{"formula": "Rb3Tl4InI8", "sg": "R-3m", "xc": "r²SCAN+rVV10", "distance to the convex hull [meV/atom]": 26, "cohesive energy per atom [eV per atom]": 2.68, "D_calc [g/cm3]": 5.15, "ΔE_f with SOC [eV per atom]": -0.992}
{"formula": "WSeS (tungsten sulfoselenide)", "sg": "R3m", "xc": "vdW-DF3-opt2", "formation enthalpy [eV per atom]": -0.72}